Calculated properties

[r2SCAN] CLa6Pt2 (P2_1/c): ΔEf = -0.7 eV/atom
[BLYP] LiCrGe2O6 (P21/c): ΔEf = -1.9 eV/atom
[MACE-MPA-0 (machine-learned potential)] Hf3Mn4Ta (P4/mmm): ΔEf = -0.2 eV/atom
[r²SCAN+D3(BJ)] InNbO4 (indium orthoniobate) (F-43m): ΔEf = -2.2 eV/atom